r²SCAN+rVV10 predicts that single-layer WSi2N4/Mo(110) has an unrelaxed W_sep of 0.850 J m-2, an interlayer spacing at the contact of 2.405 Å, a contact work function of 4.854 eV and a vacuum-level shift ΔE_vac upon sheet adsorption of -1.687 eV.
r²SCAN+rVV10 gives monolayer ZrNCl on Bi(0001) an unrelaxed W_sep of 0.218 J m-2, an interlayer spacing at the contact of 3.43 Å, a contact work function of 4.15 eV and a vacuum-level shift ΔE_vac upon sheet adsorption of 0.597 eV.
r²SCAN+rVV10 gives single-layer WSe2/Ag(110) an unrelaxed W_sep of 0.703 J m-2, an interlayer spacing at the contact of 2.626 Å and a contact work function of 4.123 eV.
r²SCAN+rVV10 predicts that monolayer SnO on Au(111) has an unrelaxed W_sep of 1.07 J m-2, an interlayer spacing at the contact of 2.38 Å, a contact work function of 5.17 eV and a vacuum-level shift ΔE_vac upon sheet adsorption of -1.49 eV.
r²SCAN+rVV10 gives monolayer SnSe2 on TaS2 an unrelaxed W_sep of 0.252 J m-2, an interlayer spacing at the contact of 3.35 Å, a contact work function of 6.13 eV and a vacuum-level shift ΔE_vac upon sheet adsorption of -0.169 eV.
r²SCAN+rVV10 predicts that single-layer BiOI/Pt3Sn(111) has an unrelaxed W_sep of 0.369 J m-2, an interlayer spacing at the contact of 3.46 Å, a contact work function of 5.19 eV and a vacuum-level shift ΔE_vac upon sheet adsorption of -0.382 eV.
r²SCAN+rVV10 gives single-layer MoS2/ZrC(100) an unrelaxed W_sep of 0.564 J m-2, an interlayer spacing at the contact of 3.019 Å, a contact work function of 3.976 eV and a vacuum-level shift ΔE_vac upon sheet adsorption of 0.433 eV.
r²SCAN+rVV10 predicts that single-layer WSSe (Se side down)/Co(0001) has an unrelaxed W_sep of 0.955 J m-2, an interlayer spacing at the contact of 2.469 Å, a contact work function of 5.138 eV and a vacuum-level shift ΔE_vac upon sheet adsorption of -0.271 eV.
r²SCAN+rVV10 gives single-layer h-BN/Pb(100) an unrelaxed W_sep of 0.262 J m-2, an interlayer spacing at the contact of 3.669 Å, a contact work function of 3.960 eV and a vacuum-level shift ΔE_vac upon sheet adsorption of -0.359 eV.
r²SCAN+rVV10 predicts that single-layer α-In2Se3 (tetrahedral In down)/Nb(110) (remark: the sheet didn't stay whole) has an unrelaxed W_sep of 5.122 J m-2, an interlayer spacing at the contact of 1.947 Å, a contact work function of 4.702 eV and a vacuum-level shift ΔE_vac upon sheet adsorption of 0.395 eV.
r²SCAN+rVV10 gives monolayer WSSe (S side down) on Cu(111) an unrelaxed W_sep of 0.805 J m-2, an interlayer spacing at the contact of 2.426 Å, a contact work function of 5.044 eV and a vacuum-level shift ΔE_vac upon sheet adsorption of -1.277 eV.
r²SCAN+rVV10 predicts that single-layer ZrS2/Mg(0001) has an unrelaxed W_sep of 1.04 J m-2, an interlayer spacing at the contact of 2.14 Å, a contact work function of 3.75 eV and a vacuum-level shift ΔE_vac upon sheet adsorption of 1.45 eV.